First-principles data

[r²SCAN] KInB2N2 (P31m, trigonal) (remark: the magnetic order is undecided): net moment per formula unit = 0.33 μB
[r2SCAN0] Cs3Sr2Cl7 (I4/mmm): net moment per formula unit = 0.00 μB
[vdW-DF-cx] HfMnGe (P-62m, hexagonal): net moment per formula unit = 1.96 μB
[r²SCAN] FeIr (Pm-3m): net moment per formula unit = 0.00 μB
[r²SCAN] EuSO4 (P-3m1, trigonal) (remark: the magnetic order is undecided): net moment per formula unit = 7.00 μB
[r²SCAN] Mn2Pd9Tl (P4/mmm, tetragonal) (remark: the magnetic order is undecided): net moment per formula unit = 9.97 μB
[r²SCAN] Cu2HfO3 (R3c, rhombohedral): net moment per formula unit = 0.00 μB
[r²SCAN] MoIr2 (C2/c): net moment per formula unit = 0.00 μB
[PBE] L12 Pt3Fe (Pm-3m, cubic) (remark: not the ground state): net moment per formula unit = 4.26 μB
[r2SCAN+rVV10] Be4As2Te (P4_2/nmc, tetragonal): net moment per formula unit = 0.00 μB
[r²SCAN] CaNi4Sb2 (I4/mcm): net moment per formula unit = 0.00 μB
[HSE06+D3] Cs4K3NaW4S16 (P1, triclinic): net moment per formula unit = 0.00 μB
[r²SCAN] NbNi2B2 (I4/mmm, tetragonal): net moment per formula unit = 0.00 μB
[PBE] MnFeCo (I4mm, tetragonal): net moment per formula unit = 6.28 μB
[r²SCAN] KBaHgBi (F-43m, cubic): net moment per formula unit = 0.00 μB
[r2SCAN+rVV10] Ta7O17 (Pmmm, orthorhombic): net moment per formula unit = 0.00 μB
[r2SCAN+U] FeO2 (I-42d): net moment per formula unit = 0.00 μB
[r2SCAN+U] Ca2VO4 (I4/mmm): net moment per formula unit = 0.00 μB
[r²SCAN] MnFeSi (P-62m, hexagonal): net moment per formula unit = 4.97 μB
[r2SCAN+D3(BJ)] Nb2VSe4Te2 (P3m1): net moment per formula unit = 1.03 μB
[AM05] TiP (P63/mmc): net moment per formula unit = 0.00 μB
[HSE06] MnCoPd2Cu8 (I4mm, tetragonal) (remark: another spin order may be lower): net moment per formula unit = 6.71 μB
[MGGAC] BaLaRuO4 (I4mm, tetragonal) (remark: another spin order may be lower): net moment per formula unit = 1.00 μB
[r2SCAN+U] VBO4 (P3121): net moment per formula unit = 0.00 μB
[r2SCAN+rVV10] CuHg2 (P4/mmm, tetragonal): net moment per formula unit = 0.00 μB
[r2SCAN+rVV10] TiTa2C (Cmmm, orthorhombic): net moment per formula unit = 0.00 μB
[r2SCAN+rVV10] zinc-blende GaAs (F-43m, cubic): net moment per formula unit = 0.00 μB
[r²SCAN] Mg(IO3)(IO4) (Pmn2_1, orthorhombic): net moment per formula unit = 0.00 μB
[r2SCAN+rVV10] PrMgSb2Te6 (R3, rhombohedral) (remark: 4f moments left out): net moment per formula unit = 0.00 μB
[r²SCAN] Co3Cu (P-6m2, hexagonal) (remark: another spin order may be lower): net moment per formula unit = 5.35 μB
[rSCAN] CrRh2Pb (I4/mmm): net moment per formula unit = 0.00 μB
[PBEsol] MnSn4Se5 (I4) (remark: other calculations of this phase find no net moment): net moment per formula unit = 5.0 μB